Simulation summary

NbMoFeRu3ZnSn (P4/nmm), (201) surface by PBEsol => work function 4.53 eV
Pd₅Mn₃ (Cmmm), (110) surface, terminated by a half-occupied layer of MnPd over Pd by r2SCAN => work function 4.19 eV
GaNiCa (P4/nmm), (001) surface, NSP calculation by PBEsol => work function 2.34 eV
Cu₅Ca (P6/mmm), (101̄0) surface, terminated by CaCu over Cu by r2SCAN => work function 3.16 eV
Y2ZnIn (P4/mmm), (110) surface, 10.1 Å film by r2SCAN+SOC => work function 3.71 eV
Cu₂EuKTe₄ (P4mm), (100) surface, terminated by KCuTe₂ over EuCuTe₂ by r2SCAN+rVV10 => work function 3.96 eV
GaIrY (Pnma), (100) surface, terminated by Y over Ga by r2SCAN => work function 2.73 eV
Co₃Y₂Si₅ (C2/c), (010) surface, terminated by Si over Si and Y₂Co₂ by r2SCAN => work function 3.97 eV
TaNi3Pt4 (I4/mmm), (101) surface, ending in half a plane of Ni over Pt, Ni, Pt and Ta by r2SCAN => work function 4.91 eV
Cu₄AgCo (P4mm), (110) surface, 3.7-Å-thick slab by PBEsol => work function 4.76 eV
TaHf₃C₂N₂ (R3̄m), (011̄8) surface by r2SCAN => work function 2.65 eV
AlPdPtMg (F4̄3m), (110) surface, 8.7-Å-thick slab by PBEsol => work function 4.49 eV
ScHf2Si2 (P4/mbm), (100) surface, 10.5 Å film by HSE03+SOC => work function 3.68 eV
Fe8Al (I4/mmm), (301) surface by r2SCAN => work function 4.78 eV
Gd₅Te₇ (P1̄), (1̄12) surface by r2SCAN => work function 3.79 eV
HfSc₃Te₄ (P3̄m1), (101̄1) surface by r2SCAN => work function 3.65 eV